rev-vdW-DF2 run on S2Se8Sn3Ti2 [P3m1] finished: cell volume V (Z = 1) = 359.9 Å³, volume per atom = 23.99 Å³
MACE-MPA-0 (machine-learned potential) run on anti-CdI2-type dititanium monoxide [P-3m1] finished: unit cell volume (Z = 1) = 36.46 Å³, volume per atom = 12.15 Å³
SevenNet-l3i5 (machine-learned potential) run on Co6Ge6Mg [P6/mmm] finished: conventional cell volume = 171.7 Å³, number of formula units Z = 1
r2SCAN run on AlGaMg3 [Immm] finished: cell volume (20 atoms) = 404.2 Å³
LDA run on Au2Ni3Sb2 [Cm] finished: cell volume (Z = 2) = 223.1 Å³
MACE-MPA-0 (machine-learned potential) run on CuIr3Y2 [R-3m] finished: volume of the conventional unit cell (hexagonal axes, 18 atoms) = 321.1 Å³
PBE run on Sr2PbSnO6 [Fm-3m] finished: unit-cell volume (40 atoms) = 587.3 Å³
HISS run on RaNaSF [P4/nmm] finished: volume of the unit cell (8 atoms) = 190.1 Å³
r2SCAN run on AuNi2Y2 [P4/mbm] finished: unit cell volume = 188.0 Å³, number of atoms in the cell = 10
PET-OMAD-S+D3(BJ) (machine-learned potential) run on PSYZn [R-3m] finished: volume of the unit cell (hexagonal axes) = 480.6 Å³, number of formula units Z = 6, volume per atom = 20.03 Å³
PBEsol run on AsIn2Sb [P-4m2] finished: volume of the unit cell = 125.5 Å³, number of formula units Z = 1, volume per atom = 31.37 Å³
r2SCAN run on Ge10Ir4Tm5 [P4/mbm] finished: volume of the conventional unit cell (Z = 2) = 708.3 Å³